DFT results

According to r2SCAN+U, RbCu2SnF8 (P-1) has a Drude plasma frequency of 0.33 eV, an rms band velocity at the Fermi level of 0.59 ×10⁵ m/s, a ρ0 × λ of 295 ×10⁻¹⁶ Ω m², a smallest principal plasma frequency of 0.15 eV, a largest principal plasma frequency of 0.49 eV and a resistivity × MFP along the best axis of 147 ×10⁻¹⁶ Ω m².
At the PBEsol level, K2PbCl4 (C2/m) (+0.8% biaxial strain in the (001) plane) shows a strain energy per atom of 0.070 meV atom⁻¹ and an average in-plane stress (tensile positive) of 0.209 GPa.
At the HSE06 level, SiSe2 (I-42d, #122) shows a theoretical electronic band gap of 3.4 eV. As measured, SiSe2 (phase not stated) has a band gap of 2.4 eV.
According to r²SCAN, chalcopyrite BeGeN2 (+2.4% (001) biaxial strain) has an out-of-plane strain normal to (001) of -1.928 %.
At the r²SCAN level, La2Pd9Ag (P4/mmm, #123) shows a real part ε1 of the complex permittivity for 633 nm light of 6.6 and an Im(ε) at 633 nm of 17.
According to MACE-MPA-0 (machine-learned potential), MoAgNi2 (I-4m2, #119) has an E_f of 0.3 eV per atom.
According to r²SCAN, Li6MgPb2 (P-3m1, #164) has a bulk modulus B of 28 GPa.
According to PET-OMAD-S (machine-learned potential), SnSi6C3Ge4 (Imm2, #44) (remark: without LO-TO splitting) has a top zone-centre optical mode of 621 cm^-1.
According to r²SCAN, CuBSe2 (C2/m, #12) (for T = 300 K) has a v_median of heat carriers along the axis of largest κ of 1.5 km s⁻¹ and a median relaxation time of heat-carrying phonons along the highest-κ direction of 3.3 ps.
At the r2SCAN with HSE06 band edges level, N on S's site in Cu2MgSnS4 (I-42m) (in the growth that favours it most) shows a formation energy in the 0 charge state with the Fermi level at the valence band maximum of 3.17 eV and a formation energy in the -1 charge state with the Fermi level at the valence band maximum of 3.38 eV.
At the r2SCAN+rVV10 level, MgB2O4 (Pbcn, #60) shows a ρ_calc of 2.73 g/cc, an energy above the lowest-energy combination of other phases of 69 meV atom⁻¹ and a cohesive energy (E_coh) of 6.41 eV per atom.
According to r2SCAN+rVV10, AuGeBi (C2, #5) has a zz component of the Ge electric-field-gradient tensor in its principal axis system of 7.02 ×10²¹ V/m², an electric field gradient asymmetry η at the germanium nucleus of 0.18, a magnitude of e²qQ/h at the Ge site of 33.3 MHz, a highest NQR transition frequency for Ge of 5.53 MHz, a zz component of the Bi electric-field-gradient tensor in its principal axis system of 13.0 ×10²¹ V/m² and an electric field gradient asymmetry η at the bismuth nucleus of 0.39.
According to HSE06, ZrTaFe2 (P4/mmm, #123) (lattice parameters set to ZrTaRu2 values) has a theoretical electronic band gap of 0.0 eV.
According to r2SCAN+U, CrPaSiO6 (P-31c, #163) has a zz component of the O electric-field-gradient tensor in its principal axis system of 8.02 ×10²¹ V/m², an electric field gradient asymmetry η at the oxygen nucleus of 0.62, a magnitude of e²qQ/h at the O site of 4.96 MHz and a highest NQR transition frequency for O of 1.40 MHz.
According to r2SCAN with HSE06 band edges, a vacancy on the Nb sublattice in InNbO4 (C2/m, #12) has a (5-/3-) CTL above the VBM of 3.02 eV and a (5-/3-) CTL below the CBM of 2.03 eV.
At the r²SCAN level, Nb3Ru4Ga (R-3m, #166) shows a Drude plasma frequency of 2.41 eV, an rms band velocity at the Fermi level of 2.13 ×10⁵ m/s, a ρ0 × λ of 20.8 ×10⁻¹⁶ Ω m², a smallest principal plasma frequency of 1.81 eV, a largest principal plasma frequency of 2.66 eV and a resistivity × MFP along the best axis of 18.0 ×10⁻¹⁶ Ω m².
At the HSE06 level, a (1 1 0)-oriented AuGeP2 surface (I-42d, #122) (7.8 Å thick layer) shows a theoretical electronic band gap of 0.4 eV.
According to r2SCAN+U+rVV10, NH4WCl6 (C2/c, #15) has a ⟨q_Bader⟩(N) of -1.13 e, a ⟨q_Bader⟩(H) of 0.49 e, a ⟨q_Bader⟩(W) of 2.38 e and a ⟨q_Bader⟩(Cl) of -0.54 e.
According to the study of a defect (r2SCAN, against HSE06's band edges), a H interstitial defect in chalcopyrite BeGeP2 has a defect formation energy E_f (EF at midgap, most favorable chemical potentials) of 1.91 eV.
At the diffusion Monte Carlo on cohesion (with LDA's fixed nodes, against r2SCAN) level, SiBr (P-3m1) shows a ΔE_coh (DMC − DFT) of 0.08 eV per atom.
At the r²SCAN level, Hf2ZnN (P63/mmc) shows a shear modulus of 94.7 GPa, a Young's modulus (Y) of 236 GPa, a Poisson's ratio ν of 0.24, a ρ_calc of 11.7 g/cc, a bulk modulus −V(∂P/∂V) of 154 GPa and an elastic anisotropy index Aᵁ of 0.10.
According to r2SCAN+rVV10, Ca3Sn2S7 (P63, #173) (for T = 300 K) has a median free path of the heat carriers of 51 nm, a κ-weighted median phonon speed of 2.5 km s⁻¹ and a median heat-carrier lifetime of 16 ps.
At the r²SCAN level, GdMg (P4/mmm, #123) shows a magnitude of e²qQ/h at the Mg site of 0.741 MHz and a highest NQR transition frequency for Mg of 0.222 MHz.
At the r²SCAN level, SrNi2Ga3 (Cmcm, #63) shows a g(EF) of 0.49 per eV per atom.